DFT results

Crystal; Space group; System; Method; Remark; Defect formation energy at mid-gap [eV]
SrCa2Se3; P-3m1, #164; Ca vacancy, in the growth that favours it most; r²SCAN+rVV10 with HSE06 band edges; -; 1.02
weberite calcium pyroantimonate; -; Sb on the Ca site, site 4a at 0 0 0, in the growth that favours it most; r²SCAN with HSE06 band edges; further charges may be stable; -0.12
Tb3CuSiSe7; P63, #173; P-for-Si substitution, in the growth that favours it most; r²SCAN with HSE06 band edges; -; 0.58
Sc3GaTe6; Cmc21, #36; Sc vacancy, site 8b at 0.18 0.4 0.11, in the growth that favours it most; r²SCAN+rVV10 with HSE06 band edges; -; 0.58
Sr2GaSiP; P21/m, #11; La-for-Sr substitution, site 2e at 0.23 0.25 0.96, in the growth that favours it most; r²SCAN+rVV10 with HSE06 band edges; further charges may be stable; 0.50
pyrochlore lanthanum hafnate; -; Nd-for-La substitution, in the growth that favours it most; r²SCAN with HSE06 band edges; further charges may be stable; 0.02
ordered Hf0.75Zr0.25S2; R-3m, #166; Zr self-interstitial, in the growth that favours it most; r²SCAN+rVV10 with HSE06 band edges; further charges may be stable; -0.66
Sr3Te2S; I4/mmm; Te on S's site, in the growth that favours it most; r²SCAN+rVV10 with HSE06 band edges; Its formation energy is below zero at every Fermi level, so either the crystal takes up this defect in bulk, or a competing phase that would limit it isn't listed; -0.35